Calculated properties

cubic BiLa4Sb3 (Pm-3m) by PBE+D3(BJ) → cell volume V 274.7 Å³, number of formula units Z 1
Ti2N2ClBr (R3m) by PBE+D3(BJ) → cell volume V (hexagonal axes) 275.4 Å³, number of atoms in the cell 18
Hf5Hg (P4/mmm) by MACE-MPA-0 (machine-learned potential) → cell volume V 131.9 Å³, number of atoms in the cell 6
Sn4SiGeP8 (Pm) by DFT-PBE → cell volume V 368.0 Å³, number of atoms in the cell 14
monoclinic Sc2CF2 (C2/m) by DFT-r2SCAN → cell volume V 306.0 Å³, number of atoms in the cell 20, volume per atom 15.30 Å³
Ge4RuP4 (P1) by DFT-PBEsol → cell volume V (9 atoms) 161.7 Å³
WSO6 (P4/mmm) by MACE-MPA-0 (machine-learned potential) → cell volume V (8 atoms) 97.58 Å³
hexagonal GaSe (P63/mmc) by DFT-PBEsol → cell volume V (Z = 2) 97.11 Å³
monoclinic MoBiI4Br2 (C2) by r²SCAN+rVV10 → cell volume V (32 atoms) 1577 Å³
orthorhombic VZr3C4 (Cmmm) by r²SCAN+SOC → cell volume V (Z = 2) 192.2 Å³, volume per atom 12.01 Å³
monoclinic GaAlIr2Ba4 (Pm) by DFT-r2SCAN → cell volume V (8 atoms) 299.9 Å³
cubic SrBa3Cl8 (Pm-3m) by DFT-PBEsol → cell volume V 365.5 Å³, number of formula units Z 1, volume per atom 30.46 Å³